r²SCAN predicts that Y3Mg3Rh2Au [P-62m] has a permittivity at 633 nm (ε1) of -1.7 and a permittivity at 633 nm (ε2) of 20.

r²SCAN gives tetragonal Sr5In4Sn [P4/mmm] a permittivity at 633 nm (ε1) of -8.8 and a permittivity at 633 nm (ε2) of 8.8.

r²SCAN gives monoclinic ScPdP [P21/m] a permittivity at 633 nm (ε1) of 16 and a permittivity at 633 nm (ε2) of 17.

r²SCAN gives tetragonal GdMg [P4/mmm] a permittivity at 633 nm (ε2) of 14.

r²SCAN predicts that rhombohedral Ca3Y5Se8 [R-3m] has a permittivity at 633 nm (ε1) of -1.4 and a permittivity at 633 nm (ε2) of 1.6.

r²SCAN gives tetragonal PdPt12Zn3 [P4/mmm] a permittivity at 633 nm (ε1) of -16 and a permittivity at 633 nm (ε2) of 22.

r²SCAN gives monoclinic Y2Mg2Ge3 [C2/m] a permittivity at 633 nm (ε1) of 5.5 and a permittivity at 633 nm (ε2) of 18.

r2SCAN+rVV10 predicts that rhombohedral Nb2CSb2 [R-3m] has a permittivity at 633 nm (ε1) of 5.3 and a permittivity at 633 nm (ε2) of 23.

r²SCAN predicts that MgZrAs2 [R-3m] has a permittivity at 633 nm (ε1) of -1.4 and a permittivity at 633 nm (ε2) of 11.

r²SCAN gives cubic TiVRu2 [Fm-3m] a permittivity at 633 nm (ε1) of 28 and a permittivity at 633 nm (ε2) of 41.

r²SCAN gives Cu4Au3Ga [Immm] a permittivity at 633 nm (ε1) of -12 and a permittivity at 633 nm (ε2) of 8.6.

r²SCAN gives ScRu6Al5 [Immm] a permittivity at 633 nm (ε1) of -3.2 and a permittivity at 633 nm (ε2) of 5.6.